{"formula": "BeSiN2", "sg": "Pmc2_1, No. 26", "xc": "a learned potential, quasi-harmonic to first order, on a structure that the potential relaxed and DFT didn't", "linear thermal expansion coefficient α_c at 300 K calculated with a machine learning interatomic potential [10⁻⁶/K]": 3.0}